Calculated properties

HSE06 predicts that a F$_\text{S}$ center in AsS (space group Pbcn) (8d site (0.13, 0.12, 0.45)) has a (+/-) CTL above the VBM of 0.72 eV and a (+/-) CTL below the CBM of 0.49 eV.
r²SCAN with HSE06 band edges predicts that a V$_\text{As}$ center in B$_{6}$As (space group R$\bar{3}$m) has a (+/0) CTL above the VBM of 1.61 eV, a (+/0) CTL below the CBM of 1.79 eV, a (0/-) CTL above the VBM of 2.67 eV, a (0/-) CTL below the CBM of 0.73 eV, a (-/2-) CTL above the VBM of 2.96 eV and a (-/2-) CTL below the CBM of 0.45 eV.